BaCdSb2Sr (Cm)
functional: r²SCAN
cell volume (Z = 4): 727.5 Å³

AsBaHgRb (F-43m)
functional: HSE06
unit-cell volume: 547.6 Å³
number of formula units Z: 4

Ta2W3Mn (R-3m)
functional: PBEsol
unit cell volume (hexagonal axes): 287.5 Å³
number of formula units Z: 3

MgCu2-type V2Zr
functional: PBE
volume of the unit cell (Z = 8): 397.4 Å³

BO4SrY (Pnma)
functional: r²SCAN
cell volume V: 383.3 Å³
number of atoms in the cell: 28

BaSrNBr (R3m)
functional: vdW-DF2
unit cell volume (hexagonal axes): 341.0 Å³
number of atoms in the cell: 12

As2InTe2Y3 (P3m1)
functional: r²SCAN
cell volume: 230.9 Å³
number of formula units Z: 1

AuF2H2Sc (R3m)
functional: PBE+D3(BJ)
volume of the unit cell (hexagonal axes, Z = 3): 243.6 Å³

wurtzite FH4N
functional: PET-MAD-S 1.6 (machine-learned potential)
unit cell volume (Z = 2): 120.5 Å³

Cs2In5Pd3Rb (P-3m1)
functional: r2SCAN+rVV10
volume of the conventional unit cell (22 atoms): 856.7 Å³

H4KO5Sb (P4/m)
functional: r²SCAN
unit cell volume (Z = 1): 123.8 Å³

Al8AsN2P4Sb (Amm2)
functional: PET-OMat-S (machine-learned potential)
cell volume V: 602.2 Å³
number of formula units Z: 2
volume per atom: 18.82 Å³